DFT results

P-3m1 La2O3(01-11) on a P21/c Bi2O3(010) substrate by r²SCAN+rVV10 => work of separation 0.622 J/m², shortest distance across 2.27 Å, interface dipole -0.343 eV